First-principles data

Pd₂As on 4H-SiC(0001̄)
functional: r2SCAN with HSE06 band edges
remark: this method failed its lab check
φ_Bn: 0.85 eV
φ_Bp: 2.28 eV